First-principles data

- Tl2Mn2ThSe5 (C2/m): DFT (r2SCAN) unit cell volume 584.0 Å³, number of atoms in the cell 20
- TiTaO4 (P2/c): SevenNet-l3i5 (machine-learned potential) unit cell volume 136.8 Å³, number of atoms in the cell 12, volume per atom 11.40 Å³
- Cu3Au-type TiPt3: DFT (PBEsol) unit cell volume 59.10 Å³, number of formula units Z 1
- LiI (Fm-3m): PBE+D3 unit cell volume (8 atoms) 209.1 Å³
- Ba5SrO6 (C2/m): DFT (PBEsol) unit cell volume (Z = 2) 480.5 Å³, volume per atom 20.02 Å³
- BaFCl (P4/nmm): PET-OMAD-S+D3(BJ) (machine-learned potential) unit cell volume 131.7 Å³, number of formula units Z 2
- Cd3Ir2Ag (P4/mmm): DFT (PBEsol) unit cell volume 100.3 Å³, number of atoms in the cell 6, volume per atom 16.72 Å³
- Ni4Zn2GaGe (P4/mmm): DFT (r2SCAN) unit cell volume (8 atoms) 94.16 Å³
- In7AlN8 (P-42m): DFT (r2SCAN) unit cell volume 238.1 Å³, number of atoms in the cell 16, volume per atom 14.88 Å³
- Cd3HgTe4 (Pmm2): DFT (r2SCAN) unit cell volume 282.7 Å³, number of atoms in the cell 8
- Ca4MgSn3 (I4/mcm): DFT (r2SCAN) unit cell volume (Z = 4) 913.6 Å³
- MgCdSn2O6 (R3): DFT (PBEsol) unit cell volume (hexagonal axes, 30 atoms) 364.0 Å³
- Mo9Si (P-4m2): DFT (r2SCAN) unit cell volume 615.2 Å³, number of atoms in the cell 40
- Cd3HgS2Se2 (R3m): DFT (PBEsol) unit cell volume (hexagonal axes) 637.0 Å³, number of formula units Z 3, volume per atom 26.54 Å³
- LaBN2 (R-3m): PET-MAD-S 1.6 (machine-learned potential) unit cell volume (hexagonal axes) 200.0 Å³, number of atoms in the cell 12
- Li8SnPbO8 (Amm2): MACE-MPA-0 (machine-learned potential) unit cell volume (Z = 2) 406.1 Å³